Simulation summary

Q: What does r²SCAN with HSE06's shift give for melt-quenched amorphous SnO2–Ga2O3–SiO2–In2O3 (76.7 mol% SnO2, 7.8 mol% Ga2O3, 12.2 mol% SiO2, 3.3 mol% In2O3) (remark: a learned potential made the glass)?
A: The refractive index at 633 nm is 1.995.

Q: What does MACE-MPA-0+D3(BJ) (machine-learned potential) give for BeCuP (space group F-43m, cubic)?
A: The bulk modulus is 134 GPa.

Q: What does Boltzmann equation in PET-MAD, on a structure that the potential relaxed and DFT didn't give for CaLu2O4 (space group Fd-3m, cubic) (temperature: 300)?
A: The mean lattice thermal conductivity at 300 K by the Boltzmann equation in a learned potential is 13.34 W/(m K), the lattice thermal conductivity in its best direction at 300 K by the Boltzmann equation in a learned potential is 13.34 W/(m K), the lattice thermal conductivity in its worst direction at 300 K by the Boltzmann equation in a learned potential is 13.34 W/(m K), the ratio of the best direction's lattice thermal conductivity to the worst's at 300 K by the Boltzmann equation in a learned potential is 1.00, the mean lattice thermal conductivity with one isotope of each element at 300 K by the Boltzmann equation in a learned potential is 13.35 W/(m K) and the mean width of the phonons, as a share of their frequency, at 300 K by the Boltzmann equation in a learned potential is 1.88 %.

Task: estimate the DFT (r2SCAN) result for AlSiP (space group P3m1, trigonal) ((0001)-plane biaxial strain: -3%).
Answer: lowest optical phonon at the zone centre (negative if imaginary) 97.22 cm⁻¹, mean lattice thermal conductivity at 300 K 92.60 W/(m K), lattice thermal conductivity across the c axis at 300 K 96.05 W/(m K), lattice thermal conductivity along the c axis at 300 K 85.72 W/(m K) and mean lattice thermal conductivity at 300 K with a single isotope of each element 93.76 W/(m K)

Q: What does DFT (r2SCAN) give for GaIrO4 (space group P21/c)?
A: The bulk modulus is 236 GPa.

Q: What does DFT (r2SCAN) give for GaAlN2 (space group Pmc21)?
A: The band gap's slope at 300 K (by vibrations at a fixed lattice) is -0.35 meV/K, the band gap's zero point shift (by vibrations at a fixed lattice) is -280 meV and the band gap's shift at 300 K (by vibrations at a fixed lattice) is -335 meV.

Q: What does DFT (r2SCAN) give for Cs2K2NaReO6 (space group C2/m, monoclinic)?
A: The mean electron effective mass is 1.40 m_e.

Q: What does DFT (r2SCAN) give for ScZr2AgN (space group P4/mmm, tetragonal)?
A: The quadrupole coupling size (N) is 0.297 MHz and the highest NQR line (N) is 0.222 MHz.